Computed values

Zr31MoN32 (Pm-3m)
functional: r2SCAN meta-GGA
cell volume V (Z = 1): 767.4 Å³

Bi15 F32 O8 Tl1 (P1)
functional: r²SCAN+rVV10
cell volume V (Z = 1): 762.2 Å³